| formula | symmetry | method | result |
|---|---|---|---|
| orthorhombic YRe2SiC | Cmcm | rSCAN | unit cell volume 310.1 Å³; number of atoms in the cell 20; volume per atom 15.50 Å³ |
| BaWN3 | P21/c | DFT-r2SCAN | unit cell volume (20 atoms) 335.6 Å³; volume per atom 16.78 Å³ |
| monoclinic CaBi2O4 | C2/c | r²SCANh | unit cell volume 1972 Å³; number of formula units Z 16 |
| monoclinic WTlOBr4 | C2/m | vdW-DF3-opt2 | unit cell volume (Z = 2) 363.8 Å³ |